DFT results

cubic Li4(BH4)(NH2)3 (I2_13, no. 199) | r²SCAN | isochoric molar heat capacity at 50 K: 22 J/(mol K) | isochoric molar heat capacity at 100 K: 77 J/(mol K) | isochoric molar heat capacity at 200 K: 176 J/(mol K) | isochoric molar heat capacity at 298 K: 232 J/(mol K) | isochoric molar heat capacity at 600 K: 311 J/(mol K) | isochoric molar heat capacity at 1000 K: 362 J/(mol K)
SrMg2(PO4)2 (P-3) | r²SCAN | isochoric molar heat capacity at 50 K: 44 J/(mol K) | isochoric molar heat capacity at 100 K: 96 J/(mol K) | isochoric molar heat capacity at 200 K: 169 J/(mol K) | isochoric molar heat capacity at 298 K: 214 J/(mol K) | isochoric molar heat capacity at 600 K: 282 J/(mol K) | isochoric molar heat capacity at 1000 K: 307 J/(mol K)
rhombohedral BaAlF6 (R-3m, no. 166) | r²SCAN | isochoric molar heat capacity at 50 K: 46.4 J/(mol K) | isochoric molar heat capacity at 100 K: 95.2 J/(mol K) | isochoric molar heat capacity at 200 K: 148.8 J/(mol K) | isochoric molar heat capacity at 298 K: 171.2 J/(mol K) | isochoric molar heat capacity at 600 K: 191.2 J/(mol K) | isochoric molar heat capacity at 1000 K: 196.8 J/(mol K)
orthorhombic Mg(NH3)2Cl2 (Imma, no. 74) | r2SCAN+rVV10 | isochoric molar heat capacity at 50 K: 35 J/(mol K) | isochoric molar heat capacity at 100 K: 84 J/(mol K) | isochoric molar heat capacity at 200 K: 129 J/(mol K) | isochoric molar heat capacity at 298 K: 151 J/(mol K) | isochoric molar heat capacity at 600 K: 186 J/(mol K) | isochoric molar heat capacity at 1000 K: 214 J/(mol K)
monoclinic PtSnF6 (C2/m, no. 12) | r2SCAN+rVV10 | isochoric molar heat capacity at 50 K: 44.0 J/(mol K) | isochoric molar heat capacity at 100 K: 88.8 J/(mol K) | isochoric molar heat capacity at 200 K: 139.2 J/(mol K) | isochoric molar heat capacity at 298 K: 164.0 J/(mol K) | isochoric molar heat capacity at 600 K: 188.8 J/(mol K) | isochoric molar heat capacity at 1000 K: 195.2 J/(mol K)
orthorhombic K2NaInP2 (Ibam, no. 72) | r2SCAN+rVV10 | isochoric molar heat capacity at 50 K: 50.4 J/(mol K) | isochoric molar heat capacity at 100 K: 100.2 J/(mol K) | isochoric molar heat capacity at 200 K: 133.2 J/(mol K) | isochoric molar heat capacity at 298 K: 141.6 J/(mol K) | isochoric molar heat capacity at 600 K: 147.6 J/(mol K) | isochoric molar heat capacity at 1000 K: 148.8 J/(mol K)
CuInAl4Se8 (C2) | r²SCAN | isochoric molar heat capacity at 50 K: 111 J/(mol K) | isochoric molar heat capacity at 100 K: 206 J/(mol K) | isochoric molar heat capacity at 200 K: 291 J/(mol K) | isochoric molar heat capacity at 298 K: 319 J/(mol K) | isochoric molar heat capacity at 600 K: 342 J/(mol K) | isochoric molar heat capacity at 1000 K: 346 J/(mol K)
monoclinic BaCoTeO6 (C2, no. 5) | r2SCAN+U | isochoric molar heat capacity at 50 K: 30.6 J/(mol K) | isochoric molar heat capacity at 100 K: 68.4 J/(mol K) | isochoric molar heat capacity at 200 K: 128.7 J/(mol K) | isochoric molar heat capacity at 298 K: 165.6 J/(mol K) | isochoric molar heat capacity at 600 K: 206.1 J/(mol K) | isochoric molar heat capacity at 1000 K: 217.8 J/(mol K)
cubic VFe (Pm-3m, no. 221) | r²SCAN | isochoric molar heat capacity at 50 K: 6.6 J/(mol K) | isochoric molar heat capacity at 100 K: 25.2 J/(mol K) | isochoric molar heat capacity at 200 K: 41.2 J/(mol K) | isochoric molar heat capacity at 298 K: 45.8 J/(mol K) | isochoric molar heat capacity at 600 K: 48.8 J/(mol K) | isochoric molar heat capacity at 1000 K: 49.4 J/(mol K)
orthorhombic ScCoGe (Pnma, no. 62) | r²SCAN | isochoric molar heat capacity at 50 K: 12.6 J/(mol K) | isochoric molar heat capacity at 100 K: 40.2 J/(mol K) | isochoric molar heat capacity at 200 K: 62.7 J/(mol K) | isochoric molar heat capacity at 298 K: 69.0 J/(mol K) | isochoric molar heat capacity at 600 K: 73.2 J/(mol K) | isochoric molar heat capacity at 1000 K: 74.4 J/(mol K)
Cu2ZnMnS4 (I-42m) | r²SCAN | isochoric molar heat capacity at 50 K: 52.0 J/(mol K) | isochoric molar heat capacity at 100 K: 107.2 J/(mol K) | isochoric molar heat capacity at 200 K: 163.2 J/(mol K) | isochoric molar heat capacity at 298 K: 181.6 J/(mol K) | isochoric molar heat capacity at 600 K: 194.4 J/(mol K) | isochoric molar heat capacity at 1000 K: 197.6 J/(mol K)
orthorhombic ErNiGa2 (Cmcm, no. 63) | r²SCAN | isochoric molar heat capacity at 50 K: 32.0 J/(mol K) | isochoric molar heat capacity at 100 K: 68.4 J/(mol K) | isochoric molar heat capacity at 200 K: 90.0 J/(mol K) | isochoric molar heat capacity at 298 K: 95.2 J/(mol K) | isochoric molar heat capacity at 600 K: 98.4 J/(mol K) | isochoric molar heat capacity at 1000 K: 99.2 J/(mol K)
monoclinic PN2H (P2/c, no. 13) | r²SCAN | isochoric molar heat capacity at 50 K: 3.6 J/(mol K) | isochoric molar heat capacity at 100 K: 13.2 J/(mol K) | isochoric molar heat capacity at 200 K: 32.4 J/(mol K) | isochoric molar heat capacity at 298 K: 47.2 J/(mol K) | isochoric molar heat capacity at 600 K: 72.4 J/(mol K) | isochoric molar heat capacity at 1000 K: 84.8 J/(mol K)
catamarcaite Cu6GeWS8 | r²SCAN | isochoric molar heat capacity at 50 K: 98 J/(mol K) | isochoric molar heat capacity at 100 K: 210 J/(mol K) | isochoric molar heat capacity at 200 K: 322 J/(mol K) | isochoric molar heat capacity at 298 K: 358 J/(mol K) | isochoric molar heat capacity at 600 K: 389 J/(mol K) | isochoric molar heat capacity at 1000 K: 395 J/(mol K)
triclinic Rb2AgPS4 (P-1, no. 2) | r2SCAN+rVV10 | isochoric molar heat capacity at 50 K: 78.4 J/(mol K) | isochoric molar heat capacity at 100 K: 124.0 J/(mol K) | isochoric molar heat capacity at 200 K: 163.2 J/(mol K) | isochoric molar heat capacity at 298 K: 180.0 J/(mol K) | isochoric molar heat capacity at 600 K: 193.6 J/(mol K) | isochoric molar heat capacity at 1000 K: 197.6 J/(mol K)
cubic Y2GeSe4 (Fd-3m, no. 227) | r2SCAN+rVV10 | isochoric molar heat capacity at 50 K: 68.6 J/(mol K) | isochoric molar heat capacity at 100 K: 129.5 J/(mol K) | isochoric molar heat capacity at 200 K: 161.0 J/(mol K) | isochoric molar heat capacity at 298 K: 168.0 J/(mol K) | isochoric molar heat capacity at 600 K: 172.9 J/(mol K) | isochoric molar heat capacity at 1000 K: 174.3 J/(mol K)